DFT results

When La diffusing interstitially in zirconium oxide (ZrO<sub>2</sub>) (P2<sub>1</sub>/c) (monoclinic, q = +3) is calculated with r²SCAN, the three-dimensional diffusion barrier (upper limit) is 2.45 eV.